With PBE, we obtain for Sc$_{2}$GaN$_{3}$ in P-3m1 a conventional cell volume (Z = 1) of 65.35 Å³ and a volume per atom of 10.89 Å³. With PET-MAD-S 1.6 (machine-learned potential), we obtain for Y$_{3}$CuPd$_{2}$In$_{3}$ in P-6 a conventional cell volume (9 atoms) of 194.4 Å³. Calculations on Sn$_{4}$SSe$_{3}$ in C2/m with PBEsol yield a conventional cell volume of 409.1 Å³ and a number of formula units Z of 2. Calculations on RbReO$_{3}$Cl in P2$_{1}$/m with PBEsol (remark: doubtful: it relaxed to a cell whose proportions differ from the given one's by over 8%) yield a conventional cell volume (Z = 2) of 246.2 Å³.